- hexagonal Zn4ZrMg (P6/mmm, #191): r2SCAN elastic constant (C11) 195 GPa, elastic constant (C12) 44.7 GPa, elastic constant (C13) 30.3 GPa, elastic constant (C33) 132 GPa, elastic constant (C44) 32.7 GPa